Simulation summary

According to r2SCAN, EuPd2Pt3 [P6/mmm] has a zz component of the Pd electric-field-gradient tensor in its principal axis system of -4.62 ×10²¹ V/m² and a quadrupole asymmetry parameter for palladium of 0.03.
At the r2SCAN+rVV10 level, Sr2ScGeSe5 [Cmc21] shows a zz component of the Sc electric-field-gradient tensor in its principal axis system of -2.21 ×10²¹ V/m², a quadrupole asymmetry parameter for scandium of 0.94, an abs(C$_Q$) for Sc of 11.8 MHz, a highest pure quadrupole resonance frequency of scandium of 2.28 MHz, a zz component of the Ge electric-field-gradient tensor in its principal axis system of -7.57 ×10²¹ V/m² and a quadrupole asymmetry parameter for germanium of 0.86.